Simulation summary

Formula & Symmetry & Functional & Result \\
\hline
tetragonal Na$_{4}$OBr$_{2}$ & I4/mmm & r²SCAN & unit-cell volume (Z = 2) 298.6 Å³ \\
trigonal GaCuGe$_{3}$ & P3$_{1}$21 & GGA-PBEsol & unit-cell volume (Z = 3) 257.5 Å³; volume per atom 17.16 Å³ \\
Cd5MgS5Se & Cm & PET-OMat-S+D3(BJ) (machine-learned potential) & unit-cell volume 606.2 Å³; number of atoms in the cell 24; volume per atom 25.26 Å³ \\
tetragonal Ag$_{2}$MgGeTe$_{4}$ & I$\bar{4}$2m & AM05 & unit-cell volume 504.1 Å³; number of formula units Z 2 \\
orthorhombic Fr$_{4}$IBr$_{3}$ & Cmmm & r2SCAN+rVV10 & unit-cell volume (16 atoms) 839.0 Å³ \\
orthorhombic Nb$_{3}$N$_{5}$ & Cmcm & r²SCAN & unit-cell volume (32 atoms) 411.1 Å³; volume per atom 12.85 Å³ \\
monoclinic Al$_{4}$NiSc & P2$_{1}$/m & r²SCAN & unit-cell volume (Z = 2) 192.1 Å³; volume per atom 16.01 Å³ \\
monoclinic HgNa$_{2}$SiS$_{3}$Te & Cm & GGA-PBEsol & unit-cell volume (16 atoms) 397.8 Å³ \\
tetragonal CaNaBN$_{2}$ & I4mm & r²SCAN & unit-cell volume 134.3 Å³; number of formula units Z 2 \\
rhombohedral YKGe$_{4}$ & R$\bar{3}$m & GGA-PBEsol & unit-cell volume (hexagonal axes) 446.8 Å³; number of formula units Z 3 \\
tetragonal Al$_{5}$Ni$_{2}$PtCo$_{2}$ & P4/mmm & r²SCAN & unit-cell volume 120.6 Å³; number of formula units Z 1 \\
tetragonal SnCr$_{4}$ & I4/m & r²SCAN & unit-cell volume (Z = 2) 129.9 Å³ \\